Calculated properties

HSE06 predicts that HfZr2Cu (P4/mmm) has a cell volume V (Z = 1) of 81.04 Å³ and a volume per atom of 20.26 Å³.
PBEsol predicts that CsYTlInI6 (R3) has a unit cell volume (hexagonal axes, Z = 3) of 1413 Å³.
r2SCAN predicts that rhombohedral Se3 Sn2 Te2 Zn3 (R-3m, #166) has a conventional cell volume (hexagonal axes) of 717.1 Å³ and a number of atoms in the cell of 30.
PBE+D3(BJ) predicts that ZnGeN2 (P-6m2) has a unit cell volume (4 atoms) of 51.62 Å³.
r2SCAN+rVV10 predicts that orthorhombic Br1 Cl3 Zn2 (Pmm2, #25) has a unit-cell volume of 148.0 Å³ and a number of atoms in the cell of 6.
optB88-vdW predicts that ulexite (NaCaB₅O₆(OH)₆·5H₂O) has a unit cell volume (Z = 2) of 670.4 Å³.
PBEsol predicts that tetragonal In1 Y2 Zn1 (P4/mmm, #123) has a cell volume of 94.01 Å³ and a number of atoms in the cell of 4.
PBEsol predicts that trigonal Cu2 Nb1 Ni2 Ti1 (P-3m1, #164) has a cell volume (Z = 1) of 76.08 Å³.